| Compound | Space group | Functional | Unit cell volume [Å³] | Number of formula units Z |
|---|---|---|---|---|
| NaHS | P2₁/m | LDA | 92.95 | 2 |